CaNi4Si2 (space group P42/mnm), (001) surface, 7.2 Å film / DFT (PBEsol) / surface energy per unit area 2.1 J/m^2
InBNP (space group P3m1) / LAK / calculated smallest valence-to-conduction band gap at the same k-point 0.386 eV
Zn2Ti3O8 (space group P4332) / HSE06 hybrid DFT / ion-clamped dielectric constant 4.48 / optical index n 2.12 / n_max − n_min 0.000 / sub-bandgap reflectance 0.128 / αel 18.8 Å³ per formula unit
Ca2PtAg intermetallic (space group P2_1/m) / r2SCAN meta-GGA / number of 5d electrons per platinum atom in filled states 9.5 / normalized first moment of the occupied Pt 5d projected density of states about EF -2.74 eV / number of 4d electrons per silver atom in filled states 9.9 / normalized first moment of the occupied Ag 4d projected density of states about EF -5.24 eV
amorphous Se-Te-Ge (29 at.% Te and 23 at.% Ge, balance Se) / r2SCAN+rVV10 (remark: a learned potential made the glass; this method failed its lab check; its conductivities tend to be low) / κAF(100 K) 0.114 W m-1 K-1 / κAF(150 K) 0.119 W m-1 K-1 / κAF(200 K) 0.121 W m-1 K-1 / κAF(250 K) 0.122 W m-1 K-1 / κAF(400 K) 0.123 W m-1 K-1 / κAF(500 K) 0.124 W m-1 K-1
C18H18GeSn (space group P-1) / r2SCAN+rVV10 / electron effective mass in a direction tilted 15 degrees from the c axis 1.9 m₀ / electron effective mass along an axis tilted 20 degrees from [11−1] 3.2 m₀ / electron mass in a direction 17° away from the perpendicular to the b–c plane 3.9 m₀
ScIrAg6 intermetallic (space group Fm-3m) / DFT (PBEsol) / lowest optical phonon frequency at Γ (imaginary shown as negative) 57.41 cm⁻¹ / electron-phonon coupling strength λ 0.351 / electron mean free path (EMFP) at 300 K 5.036 nm
scandium oxysulphide (Sc2O2S) (space group P-3m1), T = 300 K / r2SCAN meta-GGA / median mean free path Λ of thermal energy carriers 23 nm / median velocity of the phonons responsible for heat conduction 3.9 km/s / median phonon lifetime (heat-carrying modes) 5.5 ps